Simulation summary

* tetragonal SnCs2I5Br [I4mm, #107]: r2SCAN+rVV10 V/N 42.3 Å³ per atom
* orthorhombic Pu2NiNaS4 [Cmcm, #63]: r2SCAN meta-GGA S 3p-band center vs. E_F (occupied states) -3.63 eV